DFT results

r²SCAN+rVV10 run on Bi2In5Te (Cm) finished: DOS at the Fermi level = 0.43 per eV per atom
r2SCAN run on NbTiMg2O6 (R3) finished: density of states N(E) averaged over approximately EF ± 0.2 eV = 0.401 states/eV per atom, spin polarization around the Fermi energy = 99.76 %, maximum site-projected spin moment = 0.435 Bohr magnetons
r²SCAN+rVV10 run on C28H22CuN4O6 (P-1) finished: depth of the other spin channel's band edge below the valence band maximum = 0.16 eV, CBM offset between the two spin channels = 0.01 eV
r²SCAN+rVV10 run on InBi3Se6 (R3m) finished: bulk/shear modulus ratio = 2.19, P-wave velocity VP = 2.77 km/s, transverse elastic wave velocity vt = 1.48 km/s, average sound velocity = 1.65 km/s, TD = 161 K, lower limit of lattice thermal conductivity = 0.34 W/mK
HSE06 run on Mn3Rb2O4 (C2/c) finished: maximum absolute site-projected moment within Mn spheres = 3.99 Bohr magnetons
r2SCAN run on La2CaS2F4 (I4/mmm) finished: formation enthalpy = -3.7 eV atom⁻¹
HSE06 run on C9H10NO9Tb (P-1) (remark: 4f levels left out) finished: calculated 1L band gap = 3.95 eV
r2SCAN run on TiY5N6 (C2/m) finished: 44 component of the elastic stiffness tensor in Voigt notation = 135 GPa, 55 component of the elastic stiffness tensor in Voigt notation = 136 GPa, 66 component of the elastic stiffness tensor in Voigt notation = 133 GPa, 15 component of the elastic stiffness tensor in Voigt notation = -0.5 GPa, 25 component of the elastic stiffness tensor in Voigt notation = -0.7 GPa, 35 component of the elastic stiffness tensor in Voigt notation = 0.6 GPa
r2SCAN run on diamond cubic silicon (Fd-3m), substitutional S paired with the Ni interstitial finished: (2+/1+) charge transition level above the VBM = 0.17 eV, (1+/0) charge transition level above the VBM = 0.32 eV
r²SCAN, against HSE06's band edges run on Be2ZnSe3 (Cc), Se-site P finished: acceptor energy level EA measured from the top of the valence band = 0.92 eV, deepest defect level measured from the nearest band edge = 0.92 eV
r²SCAN+rVV10 run on ZrMgBa2S5 (Cmc2_1) finished: bulk/shear modulus ratio = 1.82, P-wave velocity VP = 4.54 km/s, transverse elastic wave velocity vt = 2.56 km/s, average sound velocity = 2.84 km/s, TD = 288 K, lower limit of lattice thermal conductivity = 0.62 W/mK
r2SCAN run on IrCaO4 (P2_1) finished: rms vibrational amplitude of calcium along a single axis at T = 0 K = 0.050 Å, rms vibrational amplitude of iridium along a single axis at T = 0 K = 0.026 Å, rms vibrational amplitude of oxygen along a single axis at T = 0 K = 0.056 Å